Simulation summary

formula & symmetry & method & average Bader volume per Ca atom [Å³] & average Bader volume per Ni atom [Å³] & average Bader volume per Sb atom [Å³] \\
\hline
CaNiSb & Pnma & DFT-r2SCAN & 13.6 & 17.9 & 30.2 \\